compound & symmetry & functional & highest longitudinal-optic (LO) polar mode frequency [1/cm] \\
\hline
Li$_3$P$_7$ & P2$_1$2$_1$2$_1$, No. 19 & r²SCAN & 485 \\
columbite-type MgV$_2$O$_6$ & - & r²SCAN & 955 \\
paracostibite (CoSbS) & - & r²SCAN & 367 \\
β-KBiS$_2$ & - & r2SCAN and r2SCAN+rVV10 & 277 \\
Ca$_3$PCl$_3$ & Pm$\bar{3}$m, No. 221 & r2SCAN and r2SCAN+rVV10 & 351 \\
CuZn$_2$AlSe$_4$ & I$\bar{4}$2m, No. 121 & r²SCAN & 370 \\
IrSb$_3$ & Im$\bar{3}$, No. 204 & r²SCAN & 212 \\
ZnTiSb$_2$O$_6$ & P1, No. 1 & r²SCAN & 793 \\